Calculated properties

NiSiB2O6 (R-3) was studied in r²SCAN+U, where its unit cell volume (hexagonal axes) equals 242.4 Å³, its number of formula units Z equals 3 and its volume per atom equals 8.080 Å³.